Ge<sub>i</sub> in triclinic CaGe<sub>2</sub>O<sub>5</sub> was studied in r2SCAN with HSE06 band edges (remark: further charges may be stable), where its transition level (4+/2+) above E<sub>v</sub> equals 2.38 eV, its transition level (4+/2+) below E<sub>c</sub> equals 2.24 eV, its transition level (2+/0) above E<sub>v</sub> equals 3.56 eV and its transition level (2+/0) below E<sub>c</sub> equals 1.06 eV.

Within r2SCAN, Sn<sub>Al</sub> in alpha-aluminum oxide (R-3c) is found to have a transition level (1+/1-) above E<sub>v</sub> of 5.05 eV.

FeMnO<sub>8</sub>P<sub>2</sub> (P2<sub>1</sub>/m) was studied in r2SCAN+U shifted to the HSE06 gap, where its long-wavelength refractive index equals 1.87, its electronic dielectric constant equals 3.50, its RI at 589 nm equals 1.95, its optical birefringence (λ → ∞) equals 0.123, its 589 nm birefringence equals 0.151 and its direct-transition absorption onset at α = 1 × 10⁴ cm⁻¹ equals 2.71 eV.

Within r2SCAN+U+rVV10, Cs2NaCrBr6 (P-3m1) is found to have a paramagnetic Curie temperature θ<sub>p</sub> of -9.7 K.